Computed values

Task: estimate the r2SCAN+rVV10 result for BaB₂Br₈ (C2/c, no. 15).
Answer: absolute value of eQV_zz/h at the boron nucleus 0.599 MHz and highest pure quadrupole resonance frequency of boron 0.321 MHz

Task: estimate the r2SCAN+U result for Sr₆Ni₂RuO₁₂ (C2/m, no. 12).
Answer: absolute value of eQV_zz/h at the ruthenium nucleus 53.6 MHz and highest pure quadrupole resonance frequency of ruthenium 16.1 MHz

Task: estimate the r2SCAN+rVV10 result for RbInSn₂Cl₆ (C2/c, no. 15).
Answer: absolute value of eQV_zz/h at the indium nucleus 78.0 MHz, highest pure quadrupole resonance frequency of indium 12.9 MHz, principal component of the electric field gradient at the tin site -15.7 ×10²¹ V/m² and EFG asymmetry parameter η at the Sn site 0.14

Q: What does DFT (r2SCAN) give for Li3Mg2SbO6 (C2/m)?
A: The absolute value of eQV_zz/h at the antimony nucleus is 34.6 MHz and the highest pure quadrupole resonance frequency of antimony is 9.85 MHz.

Task: estimate the DFT (r2SCAN) result for MgTiPd₂Al₂ (P3̄m1, no. 164).
Answer: absolute value of eQV_zz/h at the titanium nucleus 12.9 MHz, highest pure quadrupole resonance frequency of titanium 2.75 MHz, principal component of the electric field gradient at the palladium site 8.69 ×10²¹ V/m², EFG asymmetry parameter η at the Pd site 0.00, absolute value of eQV_zz/h at the palladium nucleus 139 MHz and highest pure quadrupole resonance frequency of palladium 41.6 MHz

Task: estimate the r2SCAN+rVV10 result for Ba₂LaGaTe₅ (Cmc2₁, no. 36).
Answer: absolute value of eQV_zz/h at the gallium nucleus 17.1 MHz and highest pure quadrupole resonance frequency of gallium 8.55 MHz

Task: estimate the r2SCAN+U result for BaLaFeO₄ (Pnma, no. 62).
Answer: absolute value of eQV_zz/h at the lanthanum nucleus 43.4 MHz, highest pure quadrupole resonance frequency of lanthanum 9.29 MHz, principal component of the electric field gradient at the iron site 5.98 ×10²¹ V/m² and EFG asymmetry parameter η at the Fe site 0.31

Q: What does DFT (r2SCAN) give for ZrAl2B6 (P6/mmm)?
A: The absolute value of eQV_zz/h at the aluminum nucleus is 2.71 MHz, the highest pure quadrupole resonance frequency of aluminum is 0.812 MHz, the principal component of the electric field gradient at the boron site is 1.00 ×10²¹ V/m², the EFG asymmetry parameter η at the B site is 0.82, the absolute value of eQV_zz/h at the boron nucleus is 0.981 MHz and the highest pure quadrupole resonance frequency of boron is 0.542 MHz.

Task: estimate the DFT (r2SCAN) result for CaLaNiAu (Amm2, no. 38).
Answer: absolute value of eQV_zz/h at the lanthanum nucleus 14.9 MHz, highest pure quadrupole resonance frequency of lanthanum 2.86 MHz, principal component of the electric field gradient at the nickel site -4.21 ×10²¹ V/m², EFG asymmetry parameter η at the Ni site 0.96, absolute value of eQV_zz/h at the nickel nucleus 16.5 MHz and highest pure quadrupole resonance frequency of nickel 9.42 MHz

Q: What does DFT (r2SCAN) give for CaCu₂GaAl (Imm2, no. 44)?
A: The absolute value of eQV_zz/h at the gallium nucleus is 16.2 MHz, the highest pure quadrupole resonance frequency of gallium is 8.28 MHz, the principal component of the electric field gradient at the aluminum site is -0.83 ×10²¹ V/m², the EFG asymmetry parameter η at the Al site is 0.95, the absolute value of eQV_zz/h at the aluminum nucleus is 2.94 MHz and the highest pure quadrupole resonance frequency of aluminum is 0.784 MHz.

Q: What does r2SCAN+U give for CaSc2VO6 (P1)?
A: The absolute value of eQV_zz/h at the vanadium nucleus is 8.42 MHz and the highest pure quadrupole resonance frequency of vanadium is 1.80 MHz.

Q: What does DFT (r2SCAN) give for TiIrGa₂ (Cmcm, no. 63)?
A: The absolute value of eQV_zz/h at the gallium nucleus is 14.8 MHz and the highest pure quadrupole resonance frequency of gallium is 7.48 MHz.

Task: estimate the DFT (r2SCAN) result for MoNiRhPt (I4̄m2, no. 119).
Answer: absolute value of eQV_zz/h at the nickel nucleus 12.4 MHz, highest pure quadrupole resonance frequency of nickel 6.21 MHz and EFG asymmetry parameter η at the Rh site 0.00

Q: What does r2SCAN+U give for TaVMoO6 (P-31c)?
A: The absolute value of eQV_zz/h at the vanadium nucleus is 9.69 MHz, the highest pure quadrupole resonance frequency of vanadium is 2.08 MHz, the principal component of the electric field gradient at the molybdenum site is 14.3 ×10²¹ V/m², the EFG asymmetry parameter η at the Mo site is 0.00, the absolute value of eQV_zz/h at the molybdenum nucleus is 7.61 MHz and the highest pure quadrupole resonance frequency of molybdenum is 2.28 MHz.

Q: What does DFT (r2SCAN) give for BaIn₂HfF₈ (P2/m, no. 10)?
A: The absolute value of eQV_zz/h at the indium nucleus is 121 MHz, the highest pure quadrupole resonance frequency of indium is 20.0 MHz, the principal component of the electric field gradient at the hafnium site is 32.2 ×10²¹ V/m², the EFG asymmetry parameter η at the Hf site is 0.33, the absolute value of eQV_zz/h at the hafnium nucleus is 2620 MHz and the highest pure quadrupole resonance frequency of hafnium is 555 MHz.

Task: estimate the r2SCAN+U result for CaLaBiFeO₆ (Pc, no. 7).
Answer: absolute value of eQV_zz/h at the lanthanum nucleus 66.0 MHz, highest pure quadrupole resonance frequency of lanthanum 14.1 MHz, principal component of the electric field gradient at the bismuth site -5.43 ×10²¹ V/m², EFG asymmetry parameter η at the Bi site 0.97, absolute value of eQV_zz/h at the bismuth nucleus 55.4 MHz and highest pure quadrupole resonance frequency of bismuth 8.49 MHz

Task: estimate the DFT (r2SCAN) result for Mg₂IrPd (P4/mmm, no. 123).
Answer: absolute value of eQV_zz/h at the palladium nucleus 63.9 MHz and highest pure quadrupole resonance frequency of palladium 19.2 MHz

Q: What does DFT (r2SCAN) give for Li2SrHfF8 (I-4)?
A: The absolute value of eQV_zz/h at the hafnium nucleus is 149 MHz and the highest pure quadrupole resonance frequency of hafnium is 31.9 MHz.

Task: estimate the r2SCAN+rVV10 result for CsRbAgSb (Ama2, no. 40).
Answer: absolute value of eQV_zz/h at the rubidium nucleus 7.13 MHz, highest pure quadrupole resonance frequency of rubidium 3.60 MHz, principal component of the electric field gradient at the silver site -19.3 ×10²¹ V/m², EFG asymmetry parameter η at the Ag site 0.02, principal component of the electric field gradient at the antimony site -9.40 ×10²¹ V/m² and EFG asymmetry parameter η at the Sb site 0.68

Task: estimate the DFT (r2SCAN) result for TaNb₃Mo (Cm, no. 8).
Answer: absolute value of eQV_zz/h at the molybdenum nucleus 0.556 MHz and highest pure quadrupole resonance frequency of molybdenum 0.166 MHz

Q: What does r2SCAN+rVV10 give for Cs₂SrYbSb₂ (P4̄m2, no. 115)?
A: The absolute value of eQV_zz/h at the strontium nucleus is 24.3 MHz, the highest pure quadrupole resonance frequency of strontium is 4.05 MHz, the principal component of the electric field gradient at the antimony site is -6.88 ×10²¹ V/m², the EFG asymmetry parameter η at the Sb site is 0.12, the absolute value of eQV_zz/h at the antimony nucleus is 90.4 MHz and the highest pure quadrupole resonance frequency of antimony is 27.0 MHz.

Task: estimate the DFT (r2SCAN) result for Ta₄CoAs (I422, no. 97).
Answer: absolute value of eQV_zz/h at the cobalt nucleus 76.0 MHz, highest pure quadrupole resonance frequency of cobalt 16.3 MHz, principal component of the electric field gradient at the arsenic site 5.00 ×10²¹ V/m², EFG asymmetry parameter η at the As site 0.00, absolute value of eQV_zz/h at the arsenic nucleus 37.6 MHz and highest pure quadrupole resonance frequency of arsenic 18.8 MHz

Task: estimate the r2SCAN+U result for LiBaCoF6 (P21/c).
Answer: absolute value of eQV_zz/h at the barium nucleus 40.6 MHz, highest pure quadrupole resonance frequency of barium 21.3 MHz, principal component of the electric field gradient at the cobalt site 18.8 ×10²¹ V/m², EFG asymmetry parameter η at the Co site 0.11, absolute value of eQV_zz/h at the cobalt nucleus 191 MHz and highest pure quadrupole resonance frequency of cobalt 40.8 MHz

Q: What does DFT (r2SCAN) give for NiIrZn (I4mm, no. 107)?
A: The absolute value of eQV_zz/h at the zinc nucleus is 7.87 MHz and the highest pure quadrupole resonance frequency of zinc is 2.36 MHz.